First-principles data

## Au2AgY2 (P4/mbm)
r2SCAN results
reflectance at 450 nm: 36 %
reflectance at 550 nm: 56 %
reflectance at 633 nm: 67 %
reflectance at 650 nm: 67 %

## largely disordered BaPt–amorphous HfSiO4 interface, with 4.5 O/nm² at the interface
r²SCAN with HSE06 band edges results
remark: a learned potential made the glass; doubtful
p-type barrier height: 5.003 eV

## Zn3Cu2 (P-3m1)
r2SCAN results
σ_abs/V for a small spherical nanoparticle in water at λ = 400–700 nm: 22 μm²/μm³
σ_abs/V for a small spherical nanoparticle in water at λ = 700–1350 nm: 2.6 μm²/μm³

## SnRuY (Pnma)
r2SCAN results
Y 4d PDOS at EF (states/eV/Y atom): 0.49
Ru 4d PDOS at EF (states/eV/Ru atom): 0.79
Sn 5s PDOS at EF (states/eV/Sn atom): 0.033
Sn 5p PDOS at EF (states/eV/Sn atom): 0.40

## UP4S12 (I41/a)
r²SCAN+rVV10 results
E above hull: 0.0 meV/atom
cohesive energy Ec: 3.90 eV atom⁻¹
mass per unit volume: 3.02 g cm⁻³
heat of formation with spin-orbit effects included: -0.535 eV atom⁻¹

## Zn2SnO4 (I41/amd), at 9 GPa
DD-r²SCANH results
computed VBM–CBM gap: 3.60 eV

## AuAg3Pd2 (Cmmm)
r2SCAN results
Pd 4d PDOS at EF (states/eV/Pd atom): 0.28
Ag 4d PDOS at EF (states/eV/Ag atom): 0.068
Au 5d PDOS at EF (states/eV/Au atom): 0.056

## Hf2Mg (I4/mmm)
r2SCAN results
σ_abs/V for a small spherical nanoparticle in water at λ = 400–700 nm: 13 μm²/μm³
σ_abs/V for a small spherical nanoparticle in water at λ = 700–1350 nm: 4.3 μm²/μm³